First-principles data

## Ca₂Au₂Ga (Immm)
r2SCAN meta-GGA results
Re εr at 633 nm wavelength: -15
dielectric loss factor ε″ at 633 nm wavelength: 8.1

## Cu₂Mg₇O₉ (P-1), at a temperature of 300 K
r2SCAN meta-GGA results
lattice thermal conductivity along the a axis within a single 100 nm grain: 9.6 W/m-K
intragranular κ_lat along the b axis (grain size 100 nm): 6.3 W/m-K
lattice contribution to the thermal conductivity along c within one grain of size 100 nm: 7.3 W/m-K